InAuSe$_2$ (space group P-1, triclinic) | r2SCAN+rVV10 | hole density of states mass 1.6 m_e | effective density of valence states at 300 K 5.1e+19 per cm³ | distance to the next valence band 0.16 eV
Ru$_3$V$_2$Ca (space group P4/mmm, tetragonal) | r²SCAN | volume 15.4 Å³ per atom
CuCa$_2$O$_2$Br$_2$ (space group I4/mmm, tetragonal) | r2SCAN+rVV10 | elastic constant (C11) 169 GPa | elastic constant (C12) 60.8 GPa | elastic constant (C13) 19.1 GPa | elastic constant (C33) 29.1 GPa | elastic constant (C44) 20.5 GPa | elastic constant (C66) 61.2 GPa
ScGaO3 (space group R-3), at 600 K | r²SCAN | lattice thermal conductivity (a) 5.4 W/(m K) | lattice thermal conductivity (b) 5.4 W/(m K) | lattice thermal conductivity (c) 5.2 W/(m K)
Ti2V2Mn (space group I4/mmm) | r²SCAN | log moment slope with log volume 3.64 | hydrostatic bulk modulus 107 GPa
Na$_8$SiO$_6$ (space group P6$_3$cm, hexagonal), (11-20) facet | r²SCAN | surface energy 0.69 J/m²
VZr3Se5Te3 (space group P3m1) | rVV10 | formation energy -0.96 eV per atom
BeLiSb (space group P6$_3$mc, hexagonal) | HSE06+SOC | undoped carriers of each sign (600 K) 8.7e+14 per cm³ | undoped carriers of each sign (900 K) 6.8e+16 per cm³
K2AgUCl8 (space group P2/m) | r2SCAN+U | electron effective mass 9.30 electron masses
K2SF4Cl2 (space group I4/m) | mBEEF | computed band gap 2.04 eV
TiO$_2$ (110) [P4$_2$/mnm] on a tetragonal GeO$_2$ (110) substrate, fit 2 | r2SCAN+rVV10 with HSE06 band edges | valence offset (film less substrate) 0.0827 eV | conduction offset (film less substrate) -0.292 eV
C$_{11}$H$_{16}$N$_4$O (space group P-1, triclinic) | r2SCAN+rVV10 shifted to the HSE06 gap | onset of direct absorption at 1 per μm 4.80 eV | computed onset above band gap 0.09 eV | onset of direct absorption at 10 per μm 4.83 eV | direct absorption at 589 nm 0.00 per μm | efficiency of an ideal solar cell 0.5 μm thick by direct absorption 0.0 %